ReBrCl₃ (No. 12) was studied in r²SCAN+rVV10, where its sizes of spin moments (with spin-orbit coupling, Re) equals 0.95 μB. SnCrTlTe₄ (No. 6) was studied in r²SCAN+rVV10, where its sizes of spin moments (with spin-orbit coupling, Cr) equals 3.14 μB. Within r²SCAN+rVV10, PuUTl₂S₄ (No. 10) is found to have a sizes of spin moments (with spin-orbit coupling, U) of 2.26 μB and a sizes of spin moments (with spin-orbit coupling, Pu) of 4.63 μB. Fe₆HfGe₆ (No. 191) was studied in r²SCAN, where its sizes of spin moments (with spin-orbit coupling, Fe) equals 2.52 μB. PuInMgCl₆ (No. 163) was studied in r²SCAN+U, where its sizes of spin moments (with spin-orbit coupling, Pu) equals 4.56 μB and its net spin moment (with spin-orbit coupling) equals 4.86 μB per formula unit. Within r²SCAN+U, WLi₅Br₈ (No. 65) is found to have a sizes of spin moments (with spin-orbit coupling, W) of 2.08 μB. NpCs₂F₇ (No. 15) was studied in r²SCAN+U, where its sizes of spin moments (with spin-orbit coupling, Np) equals 1.66 μB and its net spin moment (with spin-orbit coupling) equals 1.88 μB per formula unit. Ti2Ni2IrPdAl2 (P-4m2) was studied in r²SCAN, where its sizes of spin moments (with spin-orbit coupling, Ni) equals 0.45 μB. Within r²SCAN+U, NpU₃K₄O₁₂ (No. 229) is found to have a sizes of spin moments (with spin-orbit coupling, U) of 0.85 μB and a sizes of spin moments (with spin-orbit coupling, Np) of 1.68 μB. Within r²SCAN+rVV10, LaCeI4 (P2/m) is found to have a sizes of spin moments (with spin-orbit coupling, Ce) of 1.30 μB. La₃Fe₄CmO₁₂ (No. 6) was studied in r²SCAN+U, where its sizes of spin moments (with spin-orbit coupling, Fe) equals 3.92 μB, its sizes of spin moments (with spin-orbit coupling, Cm) equals 6.23 μB and its net spin moment (with spin-orbit coupling) equals 6.83 μB per formula unit. PuLiF₆ (No. 148) was studied in r²SCAN, where its sizes of spin moments (with spin-orbit coupling, Pu) equals 2.49 μB and its net spin moment (with spin-orbit coupling) equals 2.84 μB per formula unit.